r2SCAN gives V6Ga2P in P-62m a net magnetic moment of 0.0 μB per atom.
r2SCAN predicts that the (0001) surface of ThIrAl in P-62m (outermost layer Th3Ir, subsurface Ir2Al3) has a work function of 3.4 eV.
an optimally tuned hybrid (PBE-based, with a spin-orbit correction) gives chalcopyrite CuAlSe2 in I-42d a calculated excess of the least direct gap over the band gap, by the optimally tuned hybrid of 0.00 eV.
r2SCAN gives ZrOS in Pnma a net magnetic moment of 0.0 μB per atom.
r2SCAN gives Ba3Cr2S6 in R-3c a Curie Weiss temperature of -104 K.
HSE06 predicts that LiMgAlF6 in P321 has a calculated least direct gap of 10.48 eV.
PET-OMAD-S (machine-learned potential) predicts that RuPdO2 in R-3m has a lowest optical phonon at the zone centre (negative if imaginary) of 122.9 cm⁻¹.
r2SCAN with spin–orbit coupling gives electrons in YPd2Sb in Fm-3m (remark: The undoped crystal's own electrons and holes change the coefficient by 10 μV/K or more up to 10²¹ per cm³ at 300 K, up to 10²¹ at 600 K and up to 10²¹ at 900 K, and the second set's often at heavier doping and lower temperature too. Those values hang on the overlap, and on giving electrons and holes the same relaxation time. HSE06 gives these bands no gap) a highest power factor over relaxation time (300 K) of 0.81 ×10¹⁰ W/(m K² s), a highest power factor over relaxation time (600 K) of 3.4 ×10¹⁰ W/(m K² s) and a highest power factor over relaxation time (900 K) of 5.4 ×10¹⁰ W/(m K² s).
LDA predicts that Nb3IrPdIn3 in P-6 has a calculated band gap of 0.0 eV.
r2SCAN predicts that KPuP2S7 in P21/c has a sizes of spin moments (with spin-orbit coupling, Pu) of 4.63 μB and a net spin moment (with spin-orbit coupling) of 4.86 μB per formula unit.
evGW0@r2SCAN predicts that K2TaNbO6 in P4/mmm has a calculated band gap of 2.9 eV. Experiment gives KTa0.5Nb0.5O3 (alloy) a band gap of 3.6 eV.
HSE06 with spin–orbit coupling predicts that conduction electrons in scheelite-type SrCrO4 has a Seebeck coefficient at 300 K (doping 1e+18 per cm³) of -622 μV/K, a Seebeck coefficient at 300 K (doping 1e+19 per cm³) of -425 μV/K, a Seebeck coefficient at 300 K (doping 1e+20 per cm³) of -239 μV/K and a Seebeck coefficient at 300 K (doping 1e+21 per cm³) of -115 μV/K.